Calculated properties

Compound	Space group	Method	Energy of the lowest direct exciton by G0W0 and the Bethe-Salpeter equation [eV]	Calculated binding energy of the exciton that the optical gap counts [eV]
YOBr	R-3m, no. 166	G0W0 with the Bethe-Salpeter equation (from r²SCAN)	5.74	0.73